C34H18O20Sr5 (P-1, no. 2), neutral vacancy on the C sublattice (V_C), site 2i at 0.26 0.48 0.58, C-rich by r2SCAN+rVV10 => formation energy 0.57 eV
arsenopyrite-type RuSbTe, neutral vacancy on the Sb sublattice (V_Sb), Sb-rich by DFT-r2SCAN => formation energy 3.41 eV
Zn3 Zr1 (P6_3/mmc, no. 194), neutral vacancy on the Zn sublattice (V_Zn), 24-atom cell, Zn-rich by DFT (LDA) (remark: doubtful: it includes the strain energy of another functional's geometry) => formation energy 1.77 eV
Pb5 S5 Se2 Sn2 (Cm, no. 8), neutral vacancy on the S sublattice (V_S) (site 5 of 5), 42-atom cell, from the pure elements by DFT (LDA) (remark: doubtful: it includes the strain energy of another functional's geometry) => formation energy 2.46 eV
In1 K1 O2 (R-3m, no. 166), neutral vacancy on the K sublattice (V_K), 28-atom cell, from the pure elements by DFT-r2SCAN => formation energy 3.74 eV
Chevrel-phase Mo3Te4, neutral vacancy on the Te sublattice (V_Te), site 6c at 0 0 0.21, Te-rich by DFT-r2SCAN => formation energy 2.26 eV
Ni1 O4 Te1 (P-1, no. 2), neutral Te-on-Ni antisite defect (Te_Ni), 36-atom cell, from the pure elements by DFT-r2SCAN (remark: doubtful: the cell's symmetry or starting geometry may have kept it from a lower structure) => formation energy 4.40 eV
Al1 Cu1 Pd2 (Fm-3m, no. 225), neutral vacancy on the Al sublattice (V_Al), Al-rich by DFT-r2SCAN => formation energy 2.64 eV
Mg9 Sr3 Zn2 (Immm, no. 71), neutral vacancy on the Sr sublattice (V_Sr) (17-fold site), 42-atom cell, from the pure elements by vdW-DF3-opt1 (remark: doubtful: it includes the strain energy of another functional's geometry) => formation energy 1.58 eV
Ba1 Ca6 Mg2 (P4/mmm, no. 123), neutral vacancy on the Mg sublattice (V_Mg), 36-atom cell, from the pure elements by PET-MAD-S 1.6 (machine-learned potential) => formation energy 0.35 eV
Al1 Ga1 N4 Zn3 (Cc, no. 9), neutral Zn-on-Ga antisite defect (Zn_Ga), 36-atom cell, from the pure elements by DFT-PBEsol => formation energy 1.97 eV
Hf2 Se6 Sn1 (C2/m, no. 12), neutral vacancy on the Se sublattice (V_Se) (next to 3 Hf), 27-atom cell, from the pure elements by r2SCAN+D3(BJ)-ATM => formation energy 2.87 eV
Cu5 Ni1 Pt2 (Pbam, no. 55), neutral vacancy on the Cu sublattice (V_Cu) (site 2 of 3), 32-atom cell, from the pure elements by DFT-r2SCAN => formation energy 1.32 eV
beta-diniobium carbide, neutral vacancy on the Nb sublattice (V_Nb), Nb-rich by DFT-r2SCAN => formation energy 4.87 eV
Pt8 Sr3 Y1 (Cm, no. 8), neutral vacancy on the Sr sublattice (V_Sr) (next to 12 Pt and 4 Sr), 36-atom cell, from the pure elements by DFT-r2SCAN => formation energy 1.74 eV
Al2 Cr2 Mn1 Mo1 (P4mm, no. 99), neutral vacancy on the Al sublattice (V_Al), site 1b at 0.5 0.5 0.18, Al-rich by DFT-r2SCAN => formation energy 2.81 eV
Br6 Cs1 In2 Y1 (R3, no. 146), neutral vacancy on the In sublattice (V_In) (site 2 of 2), 30-atom cell, from the pure elements by DFT-PBEsol => formation energy 0.57 eV
chalcopyrite CuAlSe2 (I-42d), neutral Cu vacancy, Cu-rich by DFT-r2SCAN => formation energy 0.23 eV
Cu1 Sc1 Si1 (P-62m, no. 189), neutral vacancy on the Si sublattice (V_Si), site 1a at 0 0 0, Si-rich by DFT-r2SCAN => formation energy 2.53 eV
MgAl2Si2 (P-3m1), neutral Mg vacancy, Mg-rich by DFT-r2SCAN => formation energy 1.30 eV
MgInAl (I4mm), neutral Al vacancy, 27-atom cell, from the pure elements by DFT-r2SCAN => formation energy 0.02 eV
Ga5 In1 Sb6 (R3, no. 146), neutral interstitial Sb (Sb_i), 24-atom cell, from the pure elements by mBEEF (remark: doubtful: it includes the strain energy of another functional's geometry) => formation energy 3.02 eV
InGaAl2P4 (I-4), neutral P vacancy, 32-atom cell, from the pure elements by DFT-PBEsol => formation energy 3.28 eV
zinc-blende gallium antimonide (F-43m, no. 216), neutral vacancy on the Ga sublattice (V_Ga), Ga-rich by r2SCAN+rVV10 => formation energy 2.01 eV
Cu6Zn5Ge (P2/m), neutral N interstitial, 24-atom cell, from the pure elements by DFT-HSE06 (remark: doubtful: it includes the strain energy of another functional's geometry) => formation energy 2.67 eV
F1 H5 Rb2 Si1 (I4mm, no. 107), neutral vacancy on the H sublattice (V_H) (site 1 of 2), 36-atom cell, from the pure elements by DFT-HSE06 (remark: doubtful: it includes the strain energy of another functional's geometry) => formation energy 1.50 eV
B3 Ca1 Mo1 (P2_1/m, no. 11), neutral vacancy on the Ca sublattice (V_Ca), Ca-rich by DFT-r2SCAN => formation energy 2.22 eV
Ag2 Bi1 In3 (Fmm2, no. 42), neutral Bi-on-In antisite defect (Bi_In) (next to 4 Ag, 3 Bi and 8 In), 36-atom cell, from the pure elements by DFT-r2SCAN => formation energy 0.43 eV
In4 Ni1 Pd1 (Fmmm, no. 69), neutral interstitial In (In_i), 24-atom cell, from the pure elements by r2SCAN+rVV10 (remark: doubtful: it includes the strain energy of another functional's geometry) => formation energy 1.30 eV
NbNi4P16 (C2/c), neutral Nb vacancy, Nb-rich by DFT-r2SCAN => formation energy 4.16 eV
Ba2 Bi1 In1 S5 (Cmc2_1, no. 36), neutral vacancy on the Bi sublattice (V_Bi), Bi-rich by r2SCAN+rVV10 => formation energy 3.57 eV
As1 Rh1 Ti1 (Pnma, no. 62), neutral vacancy on the Ti sublattice (V_Ti), Ti-rich by DFT-r2SCAN => formation energy 2.70 eV